DFT results

Task: estimate the r2SCAN meta-GGA result for MgCrRu2 in Fm-3m, cubic (remark: the magnetic order is undecided).
Answer: largest site-resolved magnetic moment 0.13 μ_B, net magnetization 0.01 T, magnitude of the spin polarisation of the Fermi-level density of states 21 % and ferromagnetic stabilization energy relative to the lowest competing magnetic order 0.0 meV per magnetic atom

Task: estimate the r2SCAN meta-GGA result for Cu2TaO4 in P2_1/c, monoclinic.
Answer: largest site-resolved magnetic moment 0.63 μ_B, net magnetization 0.00 T and ferromagnetic stabilization energy relative to the lowest competing magnetic order -14 meV per magnetic atom

Q: What does r2SCAN meta-GGA give for TaMoO in Pmn2_1, orthorhombic (remark: the magnetic order is undecided)?
A: The largest site-resolved magnetic moment is 0.17 μ_B, the net magnetization is 0.00 T, the magnitude of the spin polarisation of the Fermi-level density of states is 0.00 % and the ferromagnetic stabilization energy relative to the lowest competing magnetic order is 0.0 meV per magnetic atom.

Q: What does r2SCAN meta-GGA give for Zr3TaZn8 in R3m, rhombohedral?
A: The largest site-resolved magnetic moment is 0.73 μ_B, the net magnetization is 0.00 T, the magnitude of the spin polarisation of the Fermi-level density of states is 0.00 % and the ferromagnetic stabilization energy relative to the lowest competing magnetic order is -12 meV per magnetic atom.

Task: estimate the r²SCAN+U result for cryolite-type Na3TiF6 (remark: the magnetic order is undecided).
Answer: largest site-resolved magnetic moment 0.72 μ_B, net magnetization 0.09 T and ferromagnetic stabilization energy relative to the lowest competing magnetic order 0.0 meV per magnetic atom

Q: What does r2SCAN meta-GGA give for Sc2Fe3Co in Cmcm, orthorhombic?
A: The largest site-resolved magnetic moment is 2.67 μ_B, the net magnetization is 0.91 T, the magnitude of the spin polarisation of the Fermi-level density of states is 2 % and the ferromagnetic stabilization energy relative to the lowest competing magnetic order is 180 meV per magnetic atom.

Task: estimate the r2SCAN meta-GGA result for Sc2Fe2Br in P6_3/mmc, hexagonal (remark: the magnetic order is undecided).
Answer: largest site-resolved magnetic moment 1.46 μ_B, net magnetization 0.00 T, magnitude of the spin polarisation of the Fermi-level density of states 0.00 % and ferromagnetic stabilization energy relative to the lowest competing magnetic order -1.8 meV per magnetic atom

Task: estimate the r²SCAN+rVV10 result for MnIrGe in P-62m, hexagonal.
Answer: largest site-resolved magnetic moment 3.91 μ_B, net magnetization 1.05 T, magnitude of the spin polarisation of the Fermi-level density of states 18 % and ferromagnetic stabilization energy relative to the lowest competing magnetic order 42 meV per magnetic atom

Q: What does r²SCAN+U give for Cu15Fe3Sc16AlTiO38N in Cm, monoclinic (remark: the magnetic order is undecided)?
A: The largest site-resolved magnetic moment is 4.04 μ_B and the ferromagnetic stabilization energy relative to the lowest competing magnetic order is -202 meV per magnetic atom.

Q: What does r2SCAN meta-GGA give for CrAgIn8 in Pm-3m?
A: The largest site-resolved magnetic moment is 3.35 μ_B, the net magnetization is 0.00 T, the magnitude of the spin polarisation of the Fermi-level density of states is 0.00 % and the ferromagnetic stabilization energy relative to the lowest competing magnetic order is -19 meV per magnetic atom.

Task: estimate the r2SCAN meta-GGA result for TaCrGe in P-62m, hexagonal.
Answer: largest site-resolved magnetic moment 2.49 μ_B, net magnetization 0.59 T, magnitude of the spin polarisation of the Fermi-level density of states 54 % and ferromagnetic stabilization energy relative to the lowest competing magnetic order 30 meV per magnetic atom

Q: What does r2SCAN meta-GGA give for V5O12 in P-1, triclinic (remark: the magnetic order is undecided)?
A: The largest site-resolved magnetic moment is 0.58 μ_B, the net magnetization is 0.05 T and the ferromagnetic stabilization energy relative to the lowest competing magnetic order is 1 meV per magnetic atom.